Calculated properties

- Ti3Ag2 [I4/mmm]: r2SCAN meta-GGA cell volume V 171.4 Å³, number of atoms in the cell 10, volume per atom 17.14 Å³
- scandium tantalum sulfide Sc₄TaS₂ [Cmcm, no. 63]: PET-MAD-S 1.6 (machine-learned potential) cell volume V (28 atoms) 566.4 Å³, volume per atom 20.23 Å³
- potassium magnesium indium arsenide KMgInAs₂ [P2/m, no. 10]: HSEsol cell volume V (Z = 2) 268.0 Å³, volume per atom 26.80 Å³
- La₄GeN₂ [Cmcm, no. 63]: r2SCAN meta-GGA cell volume V (28 atoms) 650.2 Å³